Simulation summary

Cs3PrSe6Sm2 (space group C2/m, no. 12) | r²SCAN+rVV10 (remark: 4f levels left out) | energy above the convex hull 2 meV per atom | D_calc 5.39 g/cm³
NbCdI4 (space group C2/m), on the lattice of VCdI4 | HSE06+D3(BJ) | density of states N(E) averaged over approximately EF ± 0.2 eV 0.544 states/eV per atom
MgMnIrO6 (space group P-31c) | r²SCAN+U | maximum local spin magnetic moment μ_spin within a sphere 2.62 Bohr magnetons | E(best non-AM order) − E(best AM order) -22 meV per magnetic atom
Li3Fe2(PO4)3 (space group R-3) | HSE06 hybrid DFT | clamped-ion dielectric permittivity ε(∞) 3.01 | n 1.74 | optical anisotropy Δn 0.008 | normal-incidence reflectivity from ε∞ 0.072 | electronic part of the polarisability (αel) 21.7 Å³ per formula unit
I3SbSr3 (space group I4132, no. 214), (100) surface plane | r2SCAN meta-GGA | surface ionization potential (IP) 4.15 eV
Cu2Sn4TiZr (space group P4mm, no. 99) | r2SCAN meta-GGA | volume-normalised absorption cross-section of a small spherical particle in water over 400–700 nm 11 μm²/μm³ | volume-normalised absorption cross-section of a small spherical particle in water over 700–1350 nm 4.4 μm²/μm³
AuLi3O3 (space group P42/mnm, no. 136), mobile electrons | r²SCAN + SOC | Seebeck coefficient α for a doping density of 1e+18/cm³ at 900 K -775 μV/K | Seebeck coefficient α for a doping density of 1e+19/cm³ at 900 K -576 μV/K | Seebeck coefficient α for a doping density of 1e+20/cm³ at 900 K -378 μV/K | Seebeck coefficient α for a doping density of 1e+21/cm³ at 900 K -185 μV/K
c-BN(001)–ScGa3 interface | r²SCAN with HSE06 band edges (remark: this method failed its lab check) | n-type Schottky barrier height 3.00 eV | p-type Schottky barrier height 2.79 eV
CaAs2O6 (space group P-31m), C on O's site | r²SCAN with HSE06 band edges (remark: further charges may be stable) | (0/−) charge transition level above the VBM 4.21 eV
CuSn6Y2 (space group Cmmm, no. 65) | r2SCAN meta-GGA | shear modulus of elasticity 39 GPa | Young's modulus 97 GPa
Hf3Ra4S10 (space group I4/mmm, no. 139) | r²SCAN+rVV10 | number of electrons in occupied 5d states per Hf atom 2.7 | number of electrons in occupied 3p states per S atom 5.0 | band center ε_3p − E_VBM of occupied S states -2.16 eV
Cl2HgSb2Se2 (space group C2/m, no. 12) | r²SCAN+rVV10 shifted to the HSE06 gap | long-wavelength refractive index 3.23 | clamped-ion dielectric permittivity ε(∞) 10.4 | refractive index at 589 nm 3.29 | static electronic birefringence 0.709 | Δn(589 nm) 0.378 | E_onset (direct absorption, α = 1/μm) 1.15 eV
Bi2O6S (space group C2/c, no. 15), native O interstitial (O_i) | HSE06 hybrid DFT (remark: further charges may be stable) | (2+/0) charge transition level above the VBM 0.34 eV | (2+/0) charge transition level below the CBM 3.70 eV | (0/2−) charge transition level above the VBM 1.80 eV | (0/2−) charge transition level below the CBM 2.24 eV
GaPd5Sb (space group P4/mmm, no. 123) | r2SCAN meta-GGA | elastic stiffness constant C11 205 GPa | elastic stiffness constant C12 119 GPa | elastic stiffness constant C13 137 GPa | elastic stiffness constant C33 207 GPa | elastic stiffness constant C44 82.5 GPa | elastic stiffness constant C66 67.4 GPa
AgCuF6Mg (space group P-31c, no. 163) | r²SCAN and HSE06 | maximum polar-mode LO frequency ωLO 500 cm⁻¹
MoPRh (space group P-62m, no. 189) | r2SCAN meta-GGA | unscreened Drude plasma energy 2.09 eV | lowest of the three principal unscreened plasma energies 2.01 eV | lowest bulk plasmon energy 23.58 eV | plasmonic figure of merit −ε′/ε″ at 633 nm 0.06 | solar absorptance at zero transmittance 44 % | visible light transmittance of a 10 nm film 22 %